We ran r2SCAN with HSE06 band edges on N_S in tetragonal ordered BeSe0.5S0.5 [I-42d] (remark: further charges may be stable) and found that its zero phonon line (electron capture at charge 0) is 3.42 eV.
When S_Sn in monoclinic Ge1 S3 Sn1 [P21/c] is calculated with r2SCAN+rVV10 with HSE06 band edges (remark: further charges may be stable), the zero phonon line (electron capture at charge +1) is 2.01 eV, the relaxation energy (electron capture at charge +1) is 0.47 eV, the mean phonon energy (electron capture at charge +1) is 30 meV, the lower bound on the Huang Rhys factor (electron capture at charge +1) is 15.8, the classical barrier to nonradiative capture (electron capture at charge +1) is 1.28 eV and the emission peak if radiative (electron capture at charge +1) is 1.55 eV.
We ran r2SCAN+rVV10 with HSE06 band edges on F_Se in tetragonal ordered Mg0.5Zn0.5Se [I-42d] and found that its zero phonon line (hole capture at charge -1) is 1.83 eV, its relaxation energy (hole capture at charge -1) is 0.82 eV, its mean phonon energy (hole capture at charge -1) is 19 meV, its lower bound on the Huang Rhys factor (hole capture at charge -1) is 42.2, its classical barrier to nonradiative capture (hole capture at charge -1) is 0.31 eV and its emission peak if radiative (hole capture at charge -1) is 1.01 eV.
When Ni_Sn in rhombohedral stannic sulfide (SnS2) [R-3m] (on the 6c site with fractional coordinates (0, 0, 0.44)) is calculated with r2SCAN+rVV10 with HSE06 band edges (remark: further charges may be stable), the zero phonon line (hole capture at charge -1) is 1.73 eV, the relaxation energy (hole capture at charge -1) is 0.43 eV, the mean phonon energy (hole capture at charge -1) is 25 meV, the lower bound on the Huang Rhys factor (hole capture at charge -1) is 17.5, the classical barrier to nonradiative capture (hole capture at charge -1) is 0.98 eV and the emission peak if radiative (hole capture at charge -1) is 1.30 eV.
When Cl_O in double perovskite tricalcium tellurate (4e (0.26, 0.73, 0.43)) is calculated with r2SCAN with HSE06 band edges, the zero phonon line (hole capture at charge 0) is 3.91 eV, the relaxation energy (hole capture at charge 0) is 1.42 eV, the mean phonon energy (hole capture at charge 0) is 68 meV, the lower bound on the Huang Rhys factor (hole capture at charge 0) is 20.8, the classical barrier to nonradiative capture (hole capture at charge 0) is 1.10 eV and the emission peak if radiative (hole capture at charge 0) is 2.50 eV.
When N on O's site in La2MgPtO6 [P21/c] (site 4e at 0.26 0.71 0.04) is calculated with r2SCAN with HSE06 band edges, the zero phonon line (electron capture at charge 0) is 2.15 eV, the relaxation energy (electron capture at charge 0) is 0.77 eV, the mean phonon energy (electron capture at charge 0) is 54 meV and the emission peak if radiative (electron capture at charge 0) is 1.38 eV.
We ran r2SCAN with HSE06 band edges on interstitial H in wolframite-type MgWO4 [P2/c] (remark: further charges may be stable) and found that its zero phonon line (hole capture at charge 0) is 3.79 eV, its relaxation energy (hole capture at charge 0) is 0.91 eV, its mean phonon energy (hole capture at charge 0) is 86 meV, its lower bound on the Huang Rhys factor (hole capture at charge 0) is 10.6, its classical barrier to nonradiative capture (hole capture at charge 0) is 2.29 eV and its emission peak if radiative (hole capture at charge 0) is 2.88 eV.
When N_O in rock salt magnesium monoxide is calculated with HSE06, the zero phonon line (electron capture at charge 0) is 4.08 eV, the relaxation energy (electron capture at charge 0) is 1.31 eV, the mean phonon energy (electron capture at charge 0) is 71 meV, the lower bound on the Huang Rhys factor (electron capture at charge 0) is 18.3, the classical barrier to nonradiative capture (electron capture at charge 0) is 1.47 eV and the emission peak if radiative (electron capture at charge 0) is 2.77 eV.